## Cu2Ni4La3 (space group C2/m, no. 12)
r²SCAN results
La 5d PDOS per atom integrated over occupied states: 2.4
centre of gravity of the occupied La 5d states with respect to the Fermi energy: -2.29 eV
La 4f PDOS per atom integrated over occupied states: 0.2
centre of gravity of the occupied La 4f states with respect to the Fermi energy: -1.79 eV
Ni 3d PDOS per atom integrated over occupied states: 8.9
centre of gravity of the occupied Ni 3d states with respect to the Fermi energy: -1.82 eV

## MoGaSr2O6 (space group P2_1/c, no. 14)
r2SCAN+U results
d_NN(Mo–O): 1.91 angstrom
d_NN(Ga–O): 1.94 angstrom
d_NN(Sr–O): 2.56 angstrom

## rock-salt indium mononitride
r²SCAN results
Pugh's ratio B/G: 1.69
longitudinal acoustic velocity: 6.26 km/s
transverse wave speed c_T: 3.59 km/s
mean acoustic wave velocity: 3.99 km/s
Debye temperature θ_D: 511 K
κ_L,min: 1.4 W m-1 K-1
lab value: InN (P63mc): Debye temperature = 660 K (calorimetric, fit over narrow temperature range, heat capacity Debye fit)

## (10-14)-oriented Be4Ti9C9 surface (space group R-3m, no. 166)
r²SCAN results
WF: 3.23 eV

## (110)-oriented UEuI6 surface (space group C2/c, no. 15), I termination above Eu
r2SCAN+rVV10 results
E_surf: 0.27 J/m^2

## FePd2Pt (space group P4/mmm)
r²SCAN results
PDOS(E_F) of iron 3d orbitals per eV per atom of Fe: 0.48
PDOS(E_F) of palladium 4d orbitals per eV per atom of Pd: 0.56
PDOS(E_F) of platinum 5d orbitals per eV per atom of Pt: 0.56

## ordered In2Sn0.5Ge0.5S4 (space group R3m, no. 160)
HSE results
calculated E_g (with SOC): 0.00 eV

## MnH10As4O16 (space group P-1, no. 2)
r2SCAN+U+rVV10 results
electric field gradient V_zz at Mn: -2.26 ×10²¹ V/m²
quadrupole asymmetry parameter for manganese: 0.25
abs(C_Q) for Mn: 18.0 MHz
highest zero-field quadrupole resonance frequency of the Mn nuclei: 5.35 MHz

## Cr2S3Se (space group P3m1), at 8 GPa
LDA+U results
lowest q = 0 optical phonon frequency ν_opt (minus sign if imaginary): 62.36 1/cm

## AlGeS (space group R-3m), at 600 K
r2SCAN+rVV10 results
median velocity of phonons carrying heat along the worst-conducting direction: 1.7 km/s
median relaxation time τ of the heat carriers in the most thermally resistive direction: 71 ps

## Al6Au12Sr (space group R-3m, no. 166)
r²SCAN results
real part ε_1 of the complex permittivity for 633 nm light: -22
imaginary relative permittivity (2nk) at 633 nm: 15

## ordered zinc-blende Si0.5Ge0.5, diffusion of interstitial In, +1 charge state
HSE results
remark: In r2SCAN the search met a form with two or more host atoms on other elements' sites, 1.3 eV under the path's top
E_mig for 3D diffusion: 1.59 eV

## Sn3In4O12 (space group P1, no. 1), substitutional Mg on the In site, at (0.53, 0.29, 0.18) on Wyckoff site 1a, growth optimized to form this defect
r2SCAN with HSE06 band edges results
formation energy (E_F = E_g/2): 1.47 eV

## Mn3NiY4O12 (space group P-1, no. 2)
HSE results
calculated E_gap: 1.44 eV

## ordered Mg0.5Cd0.5Te0.5Se0.5 (space group R3m, no. 160), substitutional F on the Te site
r2SCAN+rVV10 with HSE06 band edges results
(+/-) defect level above the top of the valence band: 0.83 eV
(+/-) defect level below the bottom of the conduction band: 1.00 eV

## (11-20)-oriented RuNbGe surface (space group P-6m2, no. 187), slab thickness = 10.6 Å
HSE12 results
calculated E_gap: 0.00 eV

## low-temperature argyrodite Li6PS5I
r²SCAN results
modulus of rigidity: 14.8 GPa
modulus of elasticity: 37.8 GPa
Poisson's ratio σ: 0.28
density ρ: 2.28 g/cm³
bulk modulus B: 28.8 GPa
universal anisotropic index: 0.03

## C12H10Cl3N2Sb (space group P-1, no. 2), 121Sb nuclear gamma resonance (NGR) spectrum
r2SCAN+rVV10 results
Sb Mössbauer isomer shift with respect to InSb: -8.33 mm/s
Sb quadrupole interaction eQV_zz: 6.85 mm/s
electric field gradient V_zz at Sb: -15.6 ×10²¹ V/m²
quadrupole asymmetry parameter for antimony: 0.38

## olivine-type SnMg2S4, S-on-Sn antisite defect
r2SCAN with HSE06 band edges results
(2+/0) defect level above the top of the valence band: 1.42 eV
(2+/0) defect level below the bottom of the conduction band: 1.83 eV
(0/-) defect level above the top of the valence band: 1.96 eV
(0/-) defect level below the bottom of the conduction band: 1.28 eV
(-/2-) defect level above the top of the valence band: 2.35 eV
(-/2-) defect level below the bottom of the conduction band: 0.90 eV

## SnPt4Ba2Sb3 (space group P-4m2, no. 115)
r²SCAN results
density ρ: 10.5 g/cm³

## W2Sc4Ge3C3 (space group C2/c, no. 15)
r²SCAN results
average partial charge on scandium by Bader partitioning: 1.61 e
average partial charge on tungsten by Bader partitioning: 1.04 e
average partial charge on germanium by Bader partitioning: -0.95 e
average partial charge on carbon by Bader partitioning: -1.89 e

## Sr2CoGe2 (space group C2/m)
r²SCAN results
PDOS(E_F) of strontium 4d orbitals per eV per atom of Sr: 0.20
PDOS(E_F) of cobalt 3d orbitals per eV per atom of Co: 0.55
PDOS(E_F) of germanium 4s orbitals per eV per atom of Ge: 0.014
PDOS(E_F) of germanium 4p orbitals per eV per atom of Ge: 0.23

## BeCd4Te5 (space group I-4, no. 82)
HSE results
formation energy: -0.56 eV per atom

## V5Si3(100) on MgSe2(100)
r2SCAN+rVV10 results
remark: this method failed a lab check: work of separation
ideal work of separation (W_sep): 3.06 J/m^2

## SrSc4Cu5 (space group P4/mmm)
r²SCAN results
DOS at the Fermi level: 0.68 per eV per atom

## ordered LaW2Si0.5Ge1.5C (space group I4mm, no. 107), uniaxial strain ∥ [110]: -1.6%
PET-MAD-S 1.6 (machine-learned potential) results
lowest q = 0 optical phonon frequency ν_opt (minus sign if imaginary): 88.51 1/cm

## CrIn2CdCl6 (space group I4/m, no. 87)
r2SCAN+U+rVV10 results
saturation magnetization: 0.18 T

## ordered Ga0.5Al0.5P0.75As0.25 (space group Cmm2, no. 35)
GFN1-xTB (tight binding) results
Debye temperature Θ_D from the average sound velocity: 375.1 K

## SrBi6O4(PO4)4 (space group P-1), N on O's site, site 2i at 0.32 0.91 0.9
r2SCAN with HSE06 band edges results
remark: further charges may be stable
PL band width W(300 K) for electron capture by the 0 state: 0.64 eV

## C10H12N2O8S2 (space group P-1, no. 2)
r2SCAN+rVV10 results
electron density-of-states effective mass: 9.8 m₀
N_c at 300 K: 7.7e+20 cm^-3
E_CB2 − E_CB1: 0.24 eV
hole DOS effective mass: 21 m₀
effective density of states for holes at T = 300 K: 2.4e+21 cm^-3
energy separation between the two highest valence bands: 0.09 eV

## BiK7O2 (space group Cmmm, no. 65)
HSE results
calculated minimum direct band gap: 0.28 eV
calculated E_g (with SOC): 0.00 eV

## GaCuPt2 (space group Pmmn, no. 59)
r²SCAN results
calculated E_gap: 0.00 eV